Task: estimate the r2SCAN meta-GGA result for Tl2BiO5 (thallium bismuth oxide) [No. 15].
Answer: minimum first-shell distance around O 2.167 Å and longest O–X distance (X = first-shell neighbor) 2.591 Å